Compound & Space group & Case & Theory & Remark & Result & experiment \\
\hline
C4 O1 S5 & Pc, No. 7 & at a pressure of 8 GPa & rVV10 & - & directionally averaged hole effective mass (harmonic mean) 1.292 mₑ & - \\
Cd2 Hg1 Mg3 Se6 & P3m1, No. 156 & at a pressure of 8 GPa & BLYP & - & directionally averaged hole effective mass (harmonic mean) 0.364 mₑ & - \\
Sr3GaPO3 & P63/mmc & - & mTASK & doubtful & directionally averaged hole effective mass (harmonic mean) 1.083 mₑ & - \\
La1 S2 Tl1 & R$\bar{3}$m, No. 166 & - & r²SCAN & - & directionally averaged hole effective mass (harmonic mean) 0.435 mₑ & - \\
Cd3 Se1 Te3 Zn1 & R3m, No. 160 & - & r²SCAN & - & directionally averaged hole effective mass (harmonic mean) 0.238 mₑ & - \\
Ca2 Cd1 O6 Se1 & R$\bar{3}$, No. 148 & - & LDA & doubtful & directionally averaged hole effective mass (harmonic mean) 2.386 mₑ & - \\
La1 O6 Sr2 Ta1 & C2/m, No. 12 & - & GGA-PBEsol & - & directionally averaged hole effective mass (harmonic mean) 3.317 mₑ; shear modulus (VRH average) 48.37 GPa; polycrystalline Young's modulus (Hill) 129.5 GPa; Poisson's ratio (Voigt–Reuss–Hill average) 0.339; polycrystalline P-wave velocity 5.500 km s⁻¹ & - \\
YAgSSe & Cmm2 & - & r²SCAN+D3(BJ)-ATM & - & directionally averaged hole effective mass (harmonic mean) 0.589 mₑ & - \\
stannous chloride (SnCl$_{2}$) & C2/m, No. 12 & - & rVV10 & - & directionally averaged hole effective mass (harmonic mean) 1.522 mₑ & - \\
Ca1 Cd1 Cl2 H2 O2 & P3m1, No. 156 & - & r²SCAN & doubtful & directionally averaged hole effective mass (harmonic mean) 1.869 mₑ & - \\
Mg4 S3 Te1 & Cm, No. 8 & - & r²SCAN & doubtful & directionally averaged hole effective mass (harmonic mean) 0.636 mₑ & - \\
S2 Sc2 Te1 & P$\bar{3}$m1, No. 164 & - & TASK & - & directionally averaged hole effective mass (harmonic mean) 0.369 mₑ & - \\
BaSrMg2P2H2 & P3m1 & 2 + 2 superlattice & r²SCAN & - & directionally averaged hole effective mass (harmonic mean) 0.716 mₑ & - \\
Cd1 Mg2 S4 Zn1 & P3m1, No. 156 & - & LAK & - & directionally averaged hole effective mass (harmonic mean) 0.741 mₑ & - \\
Ga2 In3 N5 & C2/m, No. 12 & - & GGA-PBEsol & - & directionally averaged hole effective mass (harmonic mean) 0.563 mₑ & - \\
FeC6Sn2N6 & P-3 & sheet, 2 layers & rVV10 & doubtful & directionally averaged hole effective mass (harmonic mean) 2.685 mₑ & - \\
Cd1 Mg4 S6 Zn1 & P2/m, No. 10 & - & GGA-PBEsol & - & directionally averaged hole effective mass (harmonic mean) 0.743 mₑ; shear modulus (VRH average) 47.58 GPa; polycrystalline Young's modulus (Hill) 119.6 GPa; Poisson's ratio (Voigt–Reuss–Hill average) 0.256; polycrystalline P-wave velocity 6.280 km s⁻¹ & - \\
Lu1 Nb2 O8 Y1 & Cm, No. 8 & - & AM05 & - & directionally averaged hole effective mass (harmonic mean) 6.404 mₑ & - \\
LiTiRhPb & F-43m & - & LDA (VWN) & doubtful & directionally averaged hole effective mass (harmonic mean) 0.971 mₑ & - \\
Cd1 Te3 Zn2 & C222$_{1}$, No. 20 & - & LDA & - & directionally averaged hole effective mass (harmonic mean) 0.187 mₑ & - \\
H5 In1 K2 & P4/mmm, No. 123 & - & r²SCAN & - & directionally averaged hole effective mass (harmonic mean) 0.755 mₑ; shear modulus (VRH average) 10.82 GPa; polycrystalline Young's modulus (Hill) 26.99 GPa; C$_{11}$ 34.93 GPa; C$_{12}$ 1.14 GPa & - \\
Cu1 Ge2 P3 & Cc, No. 9 & - & GAM & doubtful: the gap is so narrow that the bands may be inverted & directionally averaged hole effective mass (harmonic mean) 0.195 mₑ & Cu1 Ge2 P3 (F-43m): hole mass 0.56 m_e (optical effective mass, p-type, Hall and infrared reflectivity) \\
Al1 Cd1 N3 Si1 & P2$_{1}$, No. 4 & - & GGA-PBEsol & - & directionally averaged hole effective mass (harmonic mean) 1.182 mₑ; shear modulus (VRH average) 100.7 GPa; polycrystalline Young's modulus (Hill) 257.3 GPa; Poisson's ratio (Voigt–Reuss–Hill average) 0.278; polycrystalline P-wave velocity 7.996 km s⁻¹ & - \\
orthorhombic BeSiN2 & Pna21 & -1.5% biaxial strain in the (001) plane & GGA-PBEsol & - & directionally averaged hole effective mass (harmonic mean) 0.936 mₑ; strain energy E$_{s}$ 7.232 meV per atom; mean biaxial stress (tension positive) -9.308 GPa & - \\
C$_{6}$H$_{11}$AuCl$_{2}$S$_{3}$ & P2$_{1}$2$_{1}$2$_{1}$, No. 19 & - & optB88-vdW & - & directionally averaged hole effective mass (harmonic mean) 5.169 mₑ & - \\
H6 Mg1 Mn1 & P312, No. 149 & - & mTASK & not the ground state & directionally averaged hole effective mass (harmonic mean) 0.812 mₑ; largest on-site spin moment 3.453 Bohr magnetons & - \\
K4Cu2AsSb & Amm2 & - & r²SCAN & doubtful & directionally averaged hole effective mass (harmonic mean) 1.647 mₑ & - \\
Ba1 P1 Rb1 & F$\bar{4}$3m, No. 216 & - & LDA & - & directionally averaged hole effective mass (harmonic mean) 1.031 mₑ; shear modulus (VRH average) 10.30 GPa; polycrystalline Young's modulus (Hill) 27.41 GPa; C$_{11}$ 48.44 GPa; C$_{12}$ 16.35 GPa & - \\
Ag2 Al1 In1 O4 & P2/m, No. 10 & - & r²SCAN & - & directionally averaged hole effective mass (harmonic mean) 0.760 mₑ & - \\
Mg6 S7 Se2 Te1 Zn4 & Pm, No. 6 & - & r²SCAN & - & directionally averaged hole effective mass (harmonic mean) 0.559 mₑ & - \\
Hf1 O3 & Cmcm, No. 63 & biaxially strained by -0.5% in the (010) plane & MS0 & doubtful & directionally averaged hole effective mass (harmonic mean) 3.371 mₑ & - \\
C$_{3}$H$_{12}$InN & R3m, No. 160 & - & SCAN+rVV10 & doubtful: it relaxed to a cell whose proportions differ from the given one's by over 8% & directionally averaged hole effective mass (harmonic mean) 1.716 mₑ & - \\